We ran r2SCAN+U on Co2 F7 K1 (C2/m) and found that its magnetic moment is 0.00 μB per formula unit.
We ran r2SCAN+rVV10 on C2 F2 O3 (P212121) and found that its magnetic moment is 0.00 μB per formula unit.
We ran r2SCAN+rVV10 on Br4 Se1 W1 (P-1) and found that its magnetic moment is 0.00 μB per formula unit.
We ran r2SCAN meta-GGA on Cu3 O12 Ta4 (R32) (remark: the magnetic order is undecided) and found that its magnetic moment is 1.00 μB per formula unit.
We ran r2SCAN meta-GGA on Mn1 O7 Y2 Zn2 (P-421m) (remark: another spin order may be lower) and found that its magnetic moment is 3.0 μB per formula unit.
When Sr4FeSnO8 (P4/mmm) is calculated with r2SCAN+U, the magnetic moment is 4.00 μB per formula unit.
We ran r2SCAN+D4 on Ba1 Mn2 P2 (I4/mmm) (remark: in its own antiferromagnetic order) and found that its magnetic moment is 0.00 μB per formula unit.
When C2 Ti1 V2 (Immm) is calculated with r2SCAN meta-GGA, the magnetic moment is 0.00 μB per formula unit.
We ran r2SCAN meta-GGA on Cs1 O2 Y1 (P63/mmc) and found that its magnetic moment is 0.00 μB per formula unit.
We ran r2SCAN meta-GGA on Cd2 O6 Sb1 Sc1 (R3) and found that its magnetic moment is 0.00 μB per formula unit.
When monoclinic Rb2MoO4 is calculated with r2SCAN meta-GGA, the magnetic moment is 0.00 μB per formula unit.
When Ir3 Si1 (I4/mcm) is calculated with r2SCAN meta-GGA, the magnetic moment is 0.00 μB per formula unit.
When Al1 In1 N2 (Pca21) is calculated with r2SCAN meta-GGA, the magnetic moment is 0.00 μB per formula unit.
We ran TPSS on F6 Hf1 Ti1 (Fm-3m) (remark: other calculations of this phase find no net moment) and found that its magnetic moment is 2.0 μB per formula unit.
We ran r2SCAN+U on Cr1 Li1 O7 P2 (C2) and found that its magnetic moment is 0.00 μB per formula unit.
When Cd11 Mn3 (C2/m) is calculated with r2SCAN meta-GGA (remark: another spin order may be lower), the magnetic moment is 11.48 μB per formula unit.
When Ga10 Mg1 Ti3 Zn2 (P4/mmm) is calculated with r2SCAN meta-GGA, the magnetic moment is 0.00 μB per formula unit.
When Bi2 Cs3 O12 Ta3 (P21/m) is calculated with r2SCAN+rVV10, the magnetic moment is 0.00 μB per formula unit.
When Y3Co2Ge3 (Cmcm) is calculated with r2SCAN meta-GGA, the magnetic moment is 0.00 μB per formula unit.
When LiNbO3-type TiFeO3 is calculated with DFT-LDA (remark: not the ground state), the magnetic moment is 3.98 μB per formula unit.
When Fe3 Ga4 Mn1 (P4/mmm) is calculated with rMS-RPBEl (remark: another spin order may be lower), the magnetic moment is 3.89 μB per formula unit.
We ran DFT (PBEsol) on cubic CoO (Fm-3m) (remark: doubtful; other calculations of this phase find no net moment) and found that its magnetic moment is 2.67 μB per formula unit.
We ran HSE06 hybrid DFT on Mg3 N5 Y3 (P63/mmc) and found that its magnetic moment is 0.00 μB per formula unit.
We ran r2SCAN meta-GGA on Cl2 Hg1 Mn1 (C2/m) and found that its magnetic moment is 0.00 μB per formula unit.
When Bi1 Cs1 O1 Se1 (Cmc21) is calculated with HSE06 hybrid DFT, the magnetic moment is 0.00 μB per formula unit.
When F6 Mn2 V1 (C2/m) is calculated with r2SCAN meta-GGA, the magnetic moment is 2.00 μB per formula unit.
When TiVI6 (Fdd2) is calculated with r2SCAN+rVV10, the magnetic moment is 3.00 μB per formula unit.
When Mg1 O8 Pt2 Zn3 (Cmm2) is calculated with r2SCAN meta-GGA, the magnetic moment is 0.00 μB per formula unit.
When DyAgSb2 (P4/nmm) is calculated with HSE06 hybrid DFT (remark: other calculations of this phase find no net moment), the magnetic moment is 4.95 μB per formula unit.
We ran HSE06 hybrid DFT on Rb2LiDyBr6 (P4/mmm) (remark: another spin order may be lower) and found that its magnetic moment is 5.0 μB per formula unit.
When LiSr2LaBe2(CO3)6 (C2) is calculated with r2SCAN meta-GGA, the magnetic moment is 0.00 μB per formula unit.
We ran r2SCAN meta-GGA on Ca2 La1 N5 Ti2 (I4/mmm) and found that its magnetic moment is 0.00 μB per formula unit.